{"formula": "Mn3WO6", "sg": "R-3, rhombohedral", "xc": "r2SCAN+U", "heat capacity Cv at 50 K [J/(mol K)]": 34, "heat capacity Cv at 100 K [J/(mol K)]": 92, "heat capacity Cv at 200 K [J/(mol K)]": 165, "heat capacity Cv at 298 K [J/(mol K)]": 199, "heat capacity Cv at 600 K [J/(mol K)]": 234, "heat capacity Cv at 1000 K [J/(mol K)]": 244}
{"formula": "ScZn5", "sg": "P6/mmm, hexagonal", "xc": "r2SCAN meta-GGA", "formation energy relative to the convex hull [meV atom⁻¹]": 24, "cohesive energy of the solid [eV per atom]": 2.15, "density of states at the Fermi level [per eV per atom]": 0.34, "bare electronic specific heat coefficient γ [mJ/(mol K²)]": 4.80, "mass density [g/cm3]": 6.59}
{"formula": "ZnInAlO4", "sg": "Cmcm", "xc": "r2SCAN meta-GGA", "heat capacity Cv at 50 K [J/(mol K)]": 18.2, "heat capacity Cv at 100 K [J/(mol K)]": 51.1, "heat capacity Cv at 200 K [J/(mol K)]": 100.8, "heat capacity Cv at 298 K [J/(mol K)]": 128.8, "heat capacity Cv at 600 K [J/(mol K)]": 160.3, "heat capacity Cv at 1000 K [J/(mol K)]": 168.7}
{"formula": "Zr4Nb2Ga3C3", "sg": "C2/c, monoclinic", "xc": "r2SCAN meta-GGA", "formation energy relative to the convex hull [meV atom⁻¹]": 1, "cohesive energy of the solid [eV per atom]": 6.37, "density of states at the Fermi level [per eV per atom]": 0.34, "bare electronic specific heat coefficient γ [mJ/(mol K²)]": 9.6, "mass density [g/cm3]": 6.89}
{"formula": "LiSr2Ge3", "sg": "Fddd, orthorhombic", "xc": "r2SCAN meta-GGA", "formation energy relative to the convex hull [meV atom⁻¹]": 0.0, "cohesive energy of the solid [eV per atom]": 3.45, "density of states at the Fermi level [per eV per atom]": 0.16, "bare electronic specific heat coefficient γ [mJ/(mol K²)]": 2.22, "mass density [g/cm3]": 4.44}
{"formula": "W5Si6", "sg": "I4/mmm, tetragonal", "xc": "r2SCAN, harmonic, at constant volume", "harmonic vibrational heat capacity at 298 K calculated with r2SCAN [J/(mol K)]": 239}
{"formula": "Y2Cr2Si2C", "sg": "C2/m, monoclinic", "xc": "r2SCAN meta-GGA", "formation energy relative to the convex hull [meV atom⁻¹]": 0.0, "cohesive energy of the solid [eV per atom]": 5.19, "density of states at the Fermi level [per eV per atom]": 0.34, "bare electronic specific heat coefficient γ [mJ/(mol K²)]": 5.67, "mass density [g/cm3]": 4.97}
{"formula": "PbIrBr6", "sg": "C2/m, monoclinic", "xc": "r2SCAN+rVV10", "formation energy relative to the convex hull [meV atom⁻¹]": 80, "cohesive energy of the solid [eV per atom]": 2.96, "density of states at the Fermi level [per eV per atom]": 0.51, "bare electronic specific heat coefficient γ [mJ/(mol K²)]": 9.68, "mass density [g/cm3]": 5.54, "formation energy with SOC [eV per atom]": -0.490}
{"formula": "BaCuPuSe4", "sg": "P2_1/m, monoclinic", "xc": "r2SCAN+rVV10", "formation energy relative to the convex hull [meV atom⁻¹]": 24, "cohesive energy of the solid [eV per atom]": 4.45, "density of states at the Fermi level [per eV per atom]": 0.35, "bare electronic specific heat coefficient γ [mJ/(mol K²)]": 5.74, "mass density [g/cm3]": 7.15, "formation energy with SOC [eV per atom]": -1.466}
{"formula": "Te0.64Si0.21Sb0.15 glass", "xc": "r2SCAN+rVV10", "remark": "a learned potential made the glass", "vibrational entropy at 300 K [k_B per atom]": 5.36, "ZPE [meV atom⁻¹]": 25.8}
{"formula": "Ba3Au4Zn7", "sg": "C2/m, monoclinic", "xc": "r2SCAN meta-GGA", "formation energy relative to the convex hull [meV atom⁻¹]": 64, "cohesive energy of the solid [eV per atom]": 2.58, "density of states at the Fermi level [per eV per atom]": 0.44, "bare electronic specific heat coefficient γ [mJ/(mol K²)]": 14.4, "mass density [g/cm3]": 8.71, "formation energy with SOC [eV per atom]": -0.435}
{"formula": "Ba4Sr5Ca3", "sg": "P-1, triclinic", "xc": "r2SCAN meta-GGA", "formation energy relative to the convex hull [meV atom⁻¹]": 0.0, "cohesive energy of the solid [eV per atom]": 1.96, "density of states at the Fermi level [per eV per atom]": 0.45, "bare electronic specific heat coefficient γ [mJ/(mol K²)]": 12.8, "mass density [g/cm3]": 2.73}
{"formula": "CoAs2O4", "sg": "P4_2/m, tetragonal", "xc": "r2SCAN+U", "heat capacity Cv at 50 K [J/(mol K)]": 25.9, "heat capacity Cv at 100 K [J/(mol K)]": 61.6, "heat capacity Cv at 200 K [J/(mol K)]": 109.9, "heat capacity Cv at 298 K [J/(mol K)]": 135.8, "heat capacity Cv at 600 K [J/(mol K)]": 162.4, "heat capacity Cv at 1000 K [J/(mol K)]": 170.1}
{"formula": "Mg2GaGe", "sg": "Amm2, orthorhombic", "xc": "r2SCAN meta-GGA", "formation energy relative to the convex hull [meV atom⁻¹]": 72, "cohesive energy of the solid [eV per atom]": 2.73, "density of states at the Fermi level [per eV per atom]": 0.16, "bare electronic specific heat coefficient γ [mJ/(mol K²)]": 1.52, "mass density [g/cm3]": 4.02}
{"formula": "SrFe2Rh3", "sg": "P6/mmm", "xc": "r2SCAN meta-GGA", "formation energy relative to the convex hull [meV atom⁻¹]": 92, "cohesive energy of the solid [eV per atom]": 4.72, "density of states at the Fermi level [per eV per atom]": 0.61, "bare electronic specific heat coefficient γ [mJ/(mol K²)]": 8.70, "mass density [g/cm3]": 8.15}
{"formula": "Ru5ZnSi4", "sg": "P4/mmm", "xc": "r2SCAN meta-GGA", "formation energy relative to the convex hull [meV atom⁻¹]": 5, "cohesive energy of the solid [eV per atom]": 5.74, "density of states at the Fermi level [per eV per atom]": 0.31, "bare electronic specific heat coefficient γ [mJ/(mol K²)]": 7.3, "mass density [g/cm3]": 9.03}
{"formula": "Ag2ZnSiSe2S2", "sg": "C2, monoclinic", "xc": "harmonic phonons in HSE06 (as a correction to r2SCAN's)", "vibrational contribution to the entropy at T = 298 K at the HSE06 level [J/(mol K)]": 289.6, "heat capacity at 298 K in the harmonic approximation (HSE06) [J/(mol K)]": 182.4, "high-to-low edge ratio of the lowest-lying vibrational band gap with the HSE06 hybrid functional (1 for a gapless spectrum)": 1.08, "highest Γ-point phonon frequency without LO-TO splitting (HSE06) [1/cm]": 499, "largest imaginary phonon frequency (HSE06, given as negative, 0 if none) [1/cm]": 0, "wavenumber of the lowest-lying q = 0 optical phonon at the HSE06 level (negative for an unstable mode) [1/cm]": 48}
{"formula": "CaInN", "sg": "P4/nmm", "xc": "r2SCAN meta-GGA", "formation energy relative to the convex hull [meV atom⁻¹]": 63, "cohesive energy of the solid [eV per atom]": 3.78, "density of states at the Fermi level [per eV per atom]": 0.12, "bare electronic specific heat coefficient γ [mJ/(mol K²)]": 0.84, "mass density [g/cm3]": 5.12}
{"formula": "ZrIr7", "sg": "Fm-3m, cubic", "xc": "r2SCAN meta-GGA", "formation energy relative to the convex hull [meV atom⁻¹]": 13, "cohesive energy of the solid [eV per atom]": 7.33, "density of states at the Fermi level [per eV per atom]": 0.60, "bare electronic specific heat coefficient γ [mJ/(mol K²)]": 11.36, "mass density [g/cm3]": 20.14, "formation energy with SOC [eV per atom]": -0.378}
{"formula": "La2MgZn16", "sg": "R3m, rhombohedral", "xc": "r2SCAN meta-GGA", "formation energy relative to the convex hull [meV atom⁻¹]": 0.0, "cohesive energy of the solid [eV per atom]": 2.04, "density of states at the Fermi level [per eV per atom]": 0.22, "bare electronic specific heat coefficient γ [mJ/(mol K²)]": 9.7, "mass density [g/cm3]": 7.11}
{"formula": "ScAu2Zn", "sg": "P4/mmm, tetragonal", "xc": "r2SCAN meta-GGA", "formation energy relative to the convex hull [meV atom⁻¹]": 77, "cohesive energy of the solid [eV per atom]": 3.68, "density of states at the Fermi level [per eV per atom]": 0.40, "bare electronic specific heat coefficient γ [mJ/(mol K²)]": 3.76, "mass density [g/cm3]": 12, "formation energy with SOC [eV per atom]": -0.610}
{"formula": "Ag4CuTe3Se8", "sg": "C2/m, monoclinic", "xc": "r2SCAN meta-GGA", "formation energy relative to the convex hull [meV atom⁻¹]": 76, "cohesive energy of the solid [eV per atom]": 2.66, "density of states at the Fermi level [per eV per atom]": 0.50, "bare electronic specific heat coefficient γ [mJ/(mol K²)]": 18.7, "mass density [g/cm3]": 6.73, "formation energy with SOC [eV per atom]": -0.012}
{"formula": "ScNi4Au", "sg": "F-43m, cubic", "xc": "PBEsol+DMFT", "γel [mJ/(mol K²)]": 25.170}
{"formula": "NbVB4", "sg": "P6/mmm, hexagonal", "xc": "r2SCAN meta-GGA", "formation energy relative to the convex hull [meV atom⁻¹]": 15, "cohesive energy of the solid [eV per atom]": 6.73, "density of states at the Fermi level [per eV per atom]": 0.37, "bare electronic specific heat coefficient γ [mJ/(mol K²)]": 5.22, "mass density [g/cm3]": 6.09}
{"formula": "Ba2SrZn2Ge2", "sg": "R-3m, rhombohedral", "xc": "r2SCAN+rVV10", "formation energy relative to the convex hull [meV atom⁻¹]": 61, "cohesive energy of the solid [eV per atom]": 3.08, "density of states at the Fermi level [per eV per atom]": 0.41, "bare electronic specific heat coefficient γ [mJ/(mol K²)]": 6.72, "mass density [g/cm3]": 4.80}
{"formula": "Tl2MnF5·H2O", "sg": "Cmcm, orthorhombic", "xc": "r2SCAN+U+rVV10", "lattice vibrational entropy at 50 K [J/(mol K)]": 57, "lattice vibrational entropy at 100 K [J/(mol K)]": 128, "lattice vibrational entropy at 200 K [J/(mol K)]": 238, "lattice vibrational entropy at 298 K [J/(mol K)]": 317, "lattice vibrational entropy at 600 K [J/(mol K)]": 476, "lattice vibrational entropy at 1000 K [J/(mol K)]": 603}
{"formula": "MgPt2Si2", "sg": "C2/m, monoclinic", "xc": "r2SCAN meta-GGA", "formation energy relative to the convex hull [meV atom⁻¹]": 43, "cohesive energy of the solid [eV per atom]": 5.21, "density of states at the Fermi level [per eV per atom]": 0.26, "bare electronic specific heat coefficient γ [mJ/(mol K²)]": 3.05, "mass density [g/cm3]": 9.49, "formation energy with SOC [eV per atom]": -0.708}
{"formula": "Hf2Ni9Al", "sg": "P4/mmm", "xc": "r2SCAN meta-GGA", "formation energy relative to the convex hull [meV atom⁻¹]": 11, "cohesive energy of the solid [eV per atom]": 5.31, "density of states at the Fermi level [per eV per atom]": 0.38, "bare electronic specific heat coefficient γ [mJ/(mol K²)]": 10.7, "mass density [g/cm3]": 10.49, "formation energy with SOC [eV per atom]": -0.468}
{"formula": "TiPt2S3Se3", "sg": "P3m1, trigonal", "xc": "PBEsol+DMFT", "γel [mJ/(mol K²)]": 1.692}
{"formula": "FeTi2Te4", "sg": "C2/m, monoclinic", "xc": "PBEsol+DMFT", "γel [mJ/(mol K²)]": 18.697}
{"formula": "CaNi2Sb2O4Se2", "sg": "I4/mmm, tetragonal", "case": "+2.4% uniaxial strain along [110]", "xc": "PBEsol+DMFT", "γel [mJ/(mol K²)]": 12.95}
{"formula": "FeAgZn6", "sg": "P4/mmm, tetragonal", "xc": "r2SCAN meta-GGA", "formation energy relative to the convex hull [meV atom⁻¹]": 36, "cohesive energy of the solid [eV per atom]": 2.04, "density of states at the Fermi level [per eV per atom]": 0.35, "bare electronic specific heat coefficient γ [mJ/(mol K²)]": 6.56, "mass density [g/cm3]": 8.26}